Calculated properties

LiH (100) deposited on orthorhombic BaTiO3 (100) by r²SCAN+rVV10 with HSE06 band edges → valence band offset of LiH with respect to BaTiO3 1.89 eV, conduction band offset of LiH with respect to BaTiO3 2.33 eV
P-4m2 AlInP2(100) [zincblende (110)] on I-42d AgInS2(110) by HSE06 (remark: not checked against measurements) → valence band offset of AlInP2 with respect to AgInS2 0.41 eV, conduction band offset of AlInP2 with respect to AgInS2 1.14 eV
I-42d ZnSnP2(101) on I-42d CuAlSe2(101), fit 2 by r²SCAN+rVV10 with dielectric-dependent hybrid r²SCAN band edges (remark: this method missed its lab check) → valence band offset of ZnSnP2 with respect to CuAlSe2 0.45 eV
ZrS3 (001) deposited on GeSb2Te4 (0001) by r²SCAN+rVV10 with HSE06 band edges → valence band offset of ZrS3 with respect to GeSb2Te4 -2.00 eV
NaCl (100) deposited on ZnSe (100) by r²SCAN+rVV10 with HSE06 band edges → valence band offset of NaCl with respect to ZnSe -3.04 eV, conduction band offset of NaCl with respect to ZnSe 1.31 eV
AlGaAs2 (100) [zincblende (110)] deposited on LaVO4 (010) by r²SCAN+rVV10 with HSE06 band edges → valence band offset of AlGaAs2 with respect to LaVO4 3.74 eV, conduction band offset of AlGaAs2 with respect to LaVO4 0.37 eV
Fd-3m Si(100) on Pna21 ZnGeN2(010) by r²SCAN+rVV10 with HSE06 band edges → valence band offset of Si with respect to ZnGeN2 2.27 eV, conduction band offset of Si with respect to ZnGeN2 0.122 eV
HfSiO4 (101) deposited on ZnSe2 (110) by r²SCAN+rVV10 with HSE06 band edges → valence band offset of HfSiO4 with respect to ZnSe2 -1.30 eV, conduction band offset of HfSiO4 with respect to ZnSe2 4.34 eV
CaCd2Sb2 (0001) deposited on InSb (111)A by r²SCAN+rVV10 with HSE06 band edges → valence band offset of CaCd2Sb2 with respect to InSb -0.198 eV, conduction band offset of CaCd2Sb2 with respect to InSb 0.293 eV
ZrSiO4 (100) deposited on WSe2 (0001) by r²SCAN+rVV10 with HSE06 band edges → valence band offset of ZrSiO4 with respect to WSe2 -3.92 eV, conduction band offset of ZrSiO4 with respect to WSe2 1.16 eV
Ca3BN3 (100) deposited on TiO2 (110) [P4_2/mnm] by r²SCAN+rVV10 with HSE06 band edges → valence band offset of Ca3BN3 with respect to TiO2 2.75 eV, conduction band offset of Ca3BN3 with respect to TiO2 0.666 eV
InGaAs2 (100) [zincblende (110)] deposited on ZnSnAs2 (110) by r²SCAN+rVV10 with HSE06 band edges (remark: not checked against measurements) → valence band offset of InGaAs2 with respect to ZnSnAs2 0.01 eV, conduction band offset of InGaAs2 with respect to ZnSnAs2 -0.07 eV